Task: estimate the r2SCAN result for Ni₃Rh₃Zr₂ in Pmmm, #47.
Answer: single-crystal elastic constant C44 123 GPa, single-crystal elastic constant C55 118 GPa and single-crystal elastic constant C66 131 GPa

Task: estimate the r²SCAN+rVV10 result for Cd2Zn2Te3Se in C2.
Answer: single-crystal elastic constant C44 26.2 GPa, single-crystal elastic constant C55 16.8 GPa, single-crystal elastic constant C66 26.8 GPa, single-crystal elastic constant C15 -7.9 GPa, single-crystal elastic constant C25 0.2 GPa and single-crystal elastic constant C35 6.8 GPa

Task: estimate the r²SCAN+rVV10 result for I₃NbSe in C2/c, #15.
Answer: single-crystal elastic constant C11 31.5 GPa, single-crystal elastic constant C12 7.2 GPa, single-crystal elastic constant C13 9.2 GPa, single-crystal elastic constant C22 23.5 GPa, single-crystal elastic constant C23 13.2 GPa and single-crystal elastic constant C33 66.2 GPa

Task: estimate the r2SCAN result for HfMn₉Mo₂ in Cm, #8.
Answer: single-crystal elastic constant C11 223 GPa, single-crystal elastic constant C12 26.8 GPa, single-crystal elastic constant C13 50.3 GPa, single-crystal elastic constant C22 184 GPa, single-crystal elastic constant C23 17.1 GPa and single-crystal elastic constant C33 222 GPa